{"formula": "N3ScTi2", "sg": "No. 71", "case": "wavelength: 633, thickness: 10", "xc": "r2SCAN", "least plasma energy over polarisations [eV]": 5.30, "ratio of the second-greatest to the greatest of the three principal plasma energies": 0.96, "width of the clear window above the lowest plasmon [eV]": 0.00, "reflectance at 633 nm [%]": 71, "plasmonic quality −ε1/ε2 at 633 nm": 2.29, "lightness L*": 63}
{"formula": "MoO6RbU", "sg": "No. 74", "xc": "HSE06", "sizes of the largest moments within atomic spheres (Mo) [μB]": 0.49, "sizes of the largest moments within atomic spheres (U) [μB]": 0.12}
{"formula": "Mg2S4Sn", "sg": "No. 121", "xc": "HSE06", "energy of formation [eV per atom]": -1.04}
{"formula": "CaNi4P3", "sg": "No. 123", "xc": "r2SCAN", "states at the Fermi level [per eV per atom]": 0.59}
{"formula": "Zn3BeO4", "sg": "Pmn21", "case": "interstitial O", "xc": "HSE06", "transition level above valence band (+1/0) [eV]": 0.60, "transition level below conduction band (+1/0) [eV]": 2.88, "transition level above valence band (0/-2) [eV]": 3.22, "transition level below conduction band (0/-2) [eV]": 0.26}
{"formula": "Cu4Mn5Ni", "sg": "No. 156", "xc": "PBEsol", "remark": "not the ground state; doubtful: the run may have ended in a false, metastable or unconverged electronic or spin state", "spin polarisation near the Fermi level [%]": 5.48, "largest spin moment on one atom [μB]": 1.975}
{"formula": "film of Ta0.8B0.2O2.3 on Si3Ge", "xc": "r²SCAN with hybrid band edges", "remark": "a learned potential made the glass; this method failed its lab check", "electron barrier [eV]": 0.693, "hole barrier [eV]": 4.24}
{"formula": "K2MnO6Se2", "sg": "No. 166", "xc": "HSE06", "sizes of the largest moments within atomic spheres (Mn) [μB]": 4.32}